At the r²SCAN+rVV10 level, Ba3GaS4Br (Pnma) (at 300 K) shows a phononic part of the thermal conductivity of 0.78 W/m·K, a κL (isotopically pure) of 0.78 W/m·K, a κ_lat (grain size 100 nm) of 0.66 W/m·K, a thermal diffusivity α (lattice only) of 0.56 mm²/s, a constant-volume volumetric heat capacity ρc_v of 1.39 MJ/(m³ K) and a heat-capacity-weighted anharmonic phonon linewidth as a percentage of frequency of 3.8.
According to r2SCAN, CuTaO3 (C2/m) (at 600 K) has a phononic part of the thermal conductivity of 1.6 W/m·K, a κL (isotopically pure) of 1.6 W/m·K, a κ_lat (grain size 100 nm) of 1.4 W/m·K, a thermal diffusivity α (lattice only) of 0.58 mm²/s, a constant-volume volumetric heat capacity ρc_v of 2.79 MJ/(m³ K) and a heat-capacity-weighted anharmonic phonon linewidth as a percentage of frequency of 7.4.
According to r2SCAN, Ag2ScAlO4 (P-3m1) (at 300 K) has a κph ∥ a of 18 W/m·K, a κL,b of 18 W/m·K and a c-axis lattice thermal conductivity of 23 W/m·K.
At the r2SCAN level, Ba2AlH7 (C2/c) (at 300 K) shows a κph ∥ a of 4.9 W/m·K, a κL,b of 3.3 W/m·K and a c-axis lattice thermal conductivity of 4.2 W/m·K.
According to r2SCAN, hcp Ni (at 600 K) (remark: metallic, and in good metals electrons carry most of the heat; by PBEsol, their part is 310 W/(m K) at 300 K; the lattice part leaves out scattering by electrons, so may be too high) has a κph ∥ a of 9.7 W/m·K, a κL,b of 9.7 W/m·K and a c-axis lattice thermal conductivity of 7.0 W/m·K.
At the r²SCAN+U level, CaFe3O5 (Cmcm) (at 300 K) shows a κph ∥ a of 7.4 W/m·K, a κL,b of 5.3 W/m·K and a c-axis lattice thermal conductivity of 4.6 W/m·K.
According to r2SCAN, Ba3La2(CO3)5F2 (C2/m) (at 300 K) has a phononic part of the thermal conductivity of 1.0 W/m·K, a κL (isotopically pure) of 1.0 W/m·K, a κ_lat (grain size 100 nm) of 0.92 W/m·K, a thermal diffusivity α (lattice only) of 0.48 mm²/s and a constant-volume volumetric heat capacity ρc_v of 2.08 MJ/(m³ K).
At the r2SCAN level, BaSb2B4O12 (C2/c) (at 300 K) shows a κph ∥ a of 3.8 W/m·K, a κL,b of 1.9 W/m·K and a c-axis lattice thermal conductivity of 2.5 W/m·K.
According to r2SCAN, RbC4O2N2H3S (C2/m) (at 300 K) has a κph ∥ a of 0.54 W/m·K.
When SrRuO3 (perovskite, Pnma) is measured, the thermal conductivity is 5.97 W/(m K). According to r2SCAN, SrRuO3 (P21/m) (at 300 K) has a phononic part of the thermal conductivity of 8.7 W/m·K, a κL (isotopically pure) of 8.8 W/m·K, a κ_lat (grain size 100 nm) of 5.9 W/m·K, a thermal diffusivity α (lattice only) of 3.5 mm²/s, a constant-volume volumetric heat capacity ρc_v of 2.50 MJ/(m³ K) and a heat-capacity-weighted anharmonic phonon linewidth as a percentage of frequency of 1.3.
According to r²SCAN+rVV10, BaSrMgSe3 (Pnma) (at 300 K) has a phononic part of the thermal conductivity of 1.7 W/m·K, a κL (isotopically pure) of 1.7 W/m·K, a κ_lat (grain size 100 nm) of 1.4 W/m·K, a thermal diffusivity α (lattice only) of 1.2 mm²/s, a constant-volume volumetric heat capacity ρc_v of 1.36 MJ/(m³ K) and a heat-capacity-weighted anharmonic phonon linewidth as a percentage of frequency of 1.4.
At the r2SCAN level, Mg2ZnRuO6 (R3) (at 300 K) shows a κph ∥ a of 3.0 W/m·K, a κL,b of 3.0 W/m·K and a c-axis lattice thermal conductivity of 2.8 W/m·K.
At the r2SCAN level, Cu2HgSiTeS3 (Cm) (at 300 K) shows a phononic part of the thermal conductivity of 0.87 W/m·K, a κL (isotopically pure) of 0.88 W/m·K, a κ_lat (grain size 100 nm) of 0.67 W/m·K, a thermal diffusivity α (lattice only) of 0.49 mm²/s, a constant-volume volumetric heat capacity ρc_v of 1.77 MJ/(m³ K) and a heat-capacity-weighted anharmonic phonon linewidth as a percentage of frequency of 4.9.
According to r2SCAN, hexagonal Cs2NaGaF6 (at 300 K) has a κph ∥ a of 1.2 W/m·K, a κL,b of 1.2 W/m·K and a c-axis lattice thermal conductivity of 1.1 W/m·K.
According to r²SCAN+U, CsMnGa2(PO4)3·2H2O (C2/c) (at 300 K) has a phononic part of the thermal conductivity of 1.8 W/m·K, a κL (isotopically pure) of 1.8 W/m·K, a κ_lat (grain size 100 nm) of 1.5 W/m·K, a thermal diffusivity α (lattice only) of 0.81 mm²/s and a constant-volume volumetric heat capacity ρc_v of 2.18 MJ/(m³ K).
According to r2SCAN, nadorite (PbSbO2Cl) (at 300 K) has a κph ∥ a of 1.7 W/m·K, a κL,b of 0.77 W/m·K and a c-axis lattice thermal conductivity of 3.0 W/m·K.
At the r²SCAN+U level, AgCuFeF6 (C2/c) (at 300 K) shows a κph ∥ a of 1.3 W/m·K, a κL,b of 1.4 W/m·K and a c-axis lattice thermal conductivity of 0.77 W/m·K.
According to r2SCAN, pyrochlore Ho2Sn2O7 (at 300 K) has a phononic part of the thermal conductivity of 3.3 W/m·K, a κL (isotopically pure) of 3.3 W/m·K, a κ_lat (grain size 100 nm) of 2.2 W/m·K, a thermal diffusivity α (lattice only) of 1.3 mm²/s, a constant-volume volumetric heat capacity ρc_v of 2.55 MJ/(m³ K) and a heat-capacity-weighted anharmonic phonon linewidth as a percentage of frequency of 3.9.
According to r2SCAN, AgAlSiO4 (I-4) (at 600 K) has a phononic part of the thermal conductivity of 2.3 W/m·K, a κL (isotopically pure) of 2.3 W/m·K, a κ_lat (grain size 100 nm) of 2.0 W/m·K, a thermal diffusivity α (lattice only) of 0.84 mm²/s, a constant-volume volumetric heat capacity ρc_v of 2.68 MJ/(m³ K) and a heat-capacity-weighted anharmonic phonon linewidth as a percentage of frequency of 5.7.
According to r2SCAN, Y3ScS6 (P21/m) (at 300 K) has a κph ∥ a of 3.0 W/m·K, a κL,b of 4.5 W/m·K and a c-axis lattice thermal conductivity of 2.8 W/m·K.
At the r2SCAN level, HgAl2Se4 (Fd-3m) (at 300 K) shows a phononic part of the thermal conductivity of 2.5 W/m·K, a κL (isotopically pure) of 2.5 W/m·K, a κ_lat (grain size 100 nm) of 1.7 W/m·K, a thermal diffusivity α (lattice only) of 1.5 mm²/s, a constant-volume volumetric heat capacity ρc_v of 1.68 MJ/(m³ K) and a heat-capacity-weighted anharmonic phonon linewidth as a percentage of frequency of 3.6.
According to r²SCAN+rVV10, Sr2CaP4 (Fdd2) (at 300 K) has a phononic part of the thermal conductivity of 2.3 W/m·K, a κL (isotopically pure) of 2.3 W/m·K, a κ_lat (grain size 100 nm) of 1.5 W/m·K, a thermal diffusivity α (lattice only) of 1.5 mm²/s, a constant-volume volumetric heat capacity ρc_v of 1.54 MJ/(m³ K) and a heat-capacity-weighted anharmonic phonon linewidth as a percentage of frequency of 2.5.
At the r2SCAN level, pyrochlore In2Si2O7 (at 600 K) shows a phononic part of the thermal conductivity of 2.6 W/m·K, a κL (isotopically pure) of 2.7 W/m·K, a κ_lat (grain size 100 nm) of 2.5 W/m·K, a thermal diffusivity α (lattice only) of 0.68 mm²/s, a constant-volume volumetric heat capacity ρc_v of 3.87 MJ/(m³ K) and a heat-capacity-weighted anharmonic phonon linewidth as a percentage of frequency of 7.8.
According to r²SCAN+rVV10, V4S9Br4 (P4/nmm) (at 300 K) has a κph ∥ a of 2.2 W/m·K, a κL,b of 2.2 W/m·K and a c-axis lattice thermal conductivity of 0.61 W/m·K.
According to r²SCAN+rVV10, Ba3MnS5 (I4/mcm) (at 300 K) has a κph ∥ a of 0.79 W/m·K, a κL,b of 0.79 W/m·K and a c-axis lattice thermal conductivity of 0.80 W/m·K.
At the r²SCAN+rVV10 level, CaGeSe2 (Pmn21) (at 300 K) shows a phononic part of the thermal conductivity of 1.6 W/m·K, a κL (isotopically pure) of 1.6 W/m·K, a κ_lat (grain size 100 nm) of 1.4 W/m·K, a thermal diffusivity α (lattice only) of 0.98 mm²/s, a constant-volume volumetric heat capacity ρc_v of 1.62 MJ/(m³ K) and a heat-capacity-weighted anharmonic phonon linewidth as a percentage of frequency of 7.2.
At the r²SCAN+U level, Bi3FeO7 (P21) (at 600 K) shows a κph ∥ a of 1.2 W/m·K, a κL,b of 1.4 W/m·K and a c-axis lattice thermal conductivity of 1.1 W/m·K.
According to r²SCAN+U, BiMn(BO3)2 (P-1) (at 600 K) has a κph ∥ a of 2.9 W/m·K, a κL,b of 2.6 W/m·K and a c-axis lattice thermal conductivity of 2.3 W/m·K.
According to r2SCAN, Ca2RhSnO6 (P21/c) (at 600 K) has a κph ∥ a of 3.6 W/m·K, a κL,b of 3.8 W/m·K and a c-axis lattice thermal conductivity of 3.5 W/m·K.
At the r2SCAN level, SrZnO2 (R-3m) (at 600 K) shows a phononic part of the thermal conductivity of 5.0 W/m·K, a κL (isotopically pure) of 5.1 W/m·K, a κ_lat (grain size 100 nm) of 3.9 W/m·K, a thermal diffusivity α (lattice only) of 2.4 mm²/s, a constant-volume volumetric heat capacity ρc_v of 2.09 MJ/(m³ K) and a heat-capacity-weighted anharmonic phonon linewidth as a percentage of frequency of 4.7.
According to r2SCAN, LiB6C (Amm2) (at 300 K) has a κph ∥ a of 59 W/m·K, a κL,b of 42 W/m·K and a c-axis lattice thermal conductivity of 66 W/m·K.
According to r²SCAN+U, inverse spinel NiGa2O4 (Imma) (at 600 K) has a phononic part of the thermal conductivity of 15 W/m·K, a κL (isotopically pure) of 15 W/m·K, a κ_lat (grain size 100 nm) of 8.1 W/m·K, a thermal diffusivity α (lattice only) of 4.0 mm²/s, a constant-volume volumetric heat capacity ρc_v of 3.79 MJ/(m³ K) and a heat-capacity-weighted anharmonic phonon linewidth as a percentage of frequency of 2.4.